Calculated properties

BEEF-vdW gives SrCo$_{2}$Al$_{9}$ intermetallic in P6/mmm a conventional cell volume (Z = 1) of 211.3 Å³. DFT (r2SCAN) predicts that NdAl2Ge2 in P-3m1 has a unit cell volume (5 atoms) of 108.2 Å³.